Computed values

* RbGeF2Cl in No. 11: BEEF-vdW calculated largest gap near EF 3.902 eV, calculated energy gap between occupied and unoccupied states 3.902 eV
* reidite (zirconium silicate), substitutional Ag impurity at the Si site, 1 of 4 replaced: HSE06 calculated largest gap near EF 3.420 eV, calculated energy gap between occupied and unoccupied states 1.506 eV, total spin magnetic moment of the cell 1 μB, maximum site-projected spin moment 0.263 μB [expt.: undoped ZrSiO4 (phase not stated): band gap 6.5 eV (approximate)]
* Ti3SnO8 in No. 3, substitutional F impurity at the O site (site 2 of 4), 1 of 32 replaced: r2SCAN calculated largest gap near EF 2.882 eV, calculated energy gap between occupied and unoccupied states 0.000 eV
* Ba4As2ClI in No. 10, substitutional S impurity at the Cl site, 1 of 4 replaced: GW (G0W0 from r2SCAN) (remark: doubtful) calculated largest gap near EF 0.898 eV, calculated energy gap between occupied and unoccupied states 0.898 eV
* Cd3Zn2SeTe4 in No. 160, neutral vacant Te site (site 3 of 4), 40-site supercell: PBEsol calculated largest gap near EF 0.713 eV, calculated energy gap between occupied and unoccupied states 0.713 eV
* CsRb4Br5 in No. 71: HISS calculated largest gap near EF 5.938 eV, calculated energy gap between occupied and unoccupied states 5.938 eV
* α-quartz SiO2 in P3221, Sb substituting for Si, 11.1% Sb: r2SCAN calculated largest gap near EF 3.244 eV, calculated energy gap between occupied and unoccupied states 1.180 eV [expt.: undoped SiO2 (α-quartz, P3121): band gap 8.9 eV]
* Bi12S23I in Cm: PBEsol+D3(BJ) calculated largest gap near EF 0.319 eV, calculated energy gap between occupied and unoccupied states 0.319 eV